[HSE06] orthorhombic SeO3 in Pnna, No. 52: theoretical lowest direct bandgap = 2.813 eV
[HSE03] orthorhombic Ba4AsBr5 in Immm, No. 71: theoretical lowest direct bandgap = 2.113 eV
[HSE06] FrAg2CuTe2 in C2/m: theoretical lowest direct bandgap = 2.933 eV, Hill shear modulus = 4.76 GPa, Hill Young's modulus E_H = 12.19 GPa, VRH Poisson's ratio = 0.281, longitudinal sound speed in the polycrystalline material = 1.744 km/s, transverse acoustic velocity v_T in polycrystalline form = 0.962 km/s
[HSE06] orthorhombic BaYNO in Pca2_1, No. 29, (100) surface plane, 3.6 Å film: theoretical lowest direct bandgap = 1.707 eV
[DSH] LaYTl2S4 in P2/m, +2.4% biaxial strain in the (001) plane, other dimensions held: theoretical lowest direct bandgap = 3.099 eV
[HSE06] monoclinic CsSbH in C2/m, No. 12: theoretical lowest direct bandgap = 1.142 eV, harmonic average of the effective mass of holes over crystal directions = 0.462 m₀
[GW (G0W0 from r2SCAN)] monoclinic Mg2Cd2Zn3S7 in Cm, No. 8: theoretical lowest direct bandgap = 3.433 eV
[r2SCANh] monoclinic HfSn2S5Se in Cm, No. 8, at 1 GPa: theoretical lowest direct bandgap = 1.919 eV